First-principles data

La-Pt-Au-Ga compound La2Pt4AuGa3 [#115] | DFT (r2SCAN) | unscreened plasma energy of free electrons 3.95 eV | least unscreened plasma energy over polarisations 3.53 eV | lowest plasmon 12.68 eV | plasmonic quality −ε1/ε2 at 633 nm 0.23 | sunlight absorbed by an opaque piece 40 % | daylight through a 10 nm film 35 %
Cd2ZnSe3 (cadmium zinc selenide) [#44], interstitial H, growth conditions most conducive to defect formation | r2SCAN+rVV10 with HSE06 band edges | formation energy with Fermi level at valence band top (charge +1) 0.67 eV | formation energy with Fermi level at valence band top (charge -1) 3.64 eV
Fe-Ni-Zn compound Fe3Ni12Zn [#123] | DFT (r2SCAN) | site moments (Zn) -0.05 μB
marcasite-type RuSb2 [#58] | r2SCAN + spin-orbit coupling (remark: The undoped crystal's own electrons and holes change the coefficient by 10 μV/K or more up to 10¹⁸ per cm³ at 300 K, up to 10²⁰ at 600 K and up to 10²⁰ at 900 K, and the second set's often at heavier doping and lower temperature too. Those values hang on the gap, and on giving electrons and holes the same relaxation time. HSE06 gives these bands a gap of 0.52 eV) | undoped conductivity over relaxation time (a, 300 K) 0.098 ×10¹⁸ per Ω m s | undoped conductivity over relaxation time (a, 600 K) 1.5 ×10¹⁸ per Ω m s | undoped conductivity over relaxation time (a, 900 K) 5.2 ×10¹⁸ per Ω m s | undoped conductivity over relaxation time (b, 300 K) 0.073 ×10¹⁸ per Ω m s | undoped conductivity over relaxation time (b, 600 K) 1.3 ×10¹⁸ per Ω m s | undoped conductivity over relaxation time (b, 900 K) 4.5 ×10¹⁸ per Ω m s
Ba-Pd-Zn compound BaPdZn2 [#166], (0001) in-plane biaxial strain of +3.6%, no out-of-plane cell relaxation | hybrid DFT (HSE06) (remark: without LO-TO splitting) | top optical phonon 133 cm-1
Sr2ZnP2 (strontium zinc phosphide) [#72], Zn on the Sr site | r2SCAN+rVV10 with HSE06 band edges (remark: further charges may be stable) | transition level above valence band (0/-2) 0.89 eV | transition level below conduction band (0/-2) 0.51 eV
LaY2ScSe4 [P2/m] | DFT (r2SCAN) | states at the Fermi level per eV per atom of its element (La 5d) 0.77 | states at the Fermi level per eV per atom of its element (La 4f) 0.24 | states at the Fermi level per eV per atom of its element (Y 4d) 0.80 | states at the Fermi level per eV per atom of its element (Sc 3d) 1.46 | states at the Fermi level per eV per atom of its element (Se 4p) 0.075
Ta4AlC3 MAX phase, at T = 600 K | DFT (r2SCAN) | cubic forces at classical thermal displacements percent of harmonic 17 | four phonon percent of heat carrying phonons scattering 19 | tunnelling percent of conductivity 1